## TbCrO4 (space group I41/a)
the RPA on the spins' coupling (on r2SCAN+U's orbitals) results
RPA energy gain of ferromagnetic over antiparallel alignment: -8 meV per magnetic atom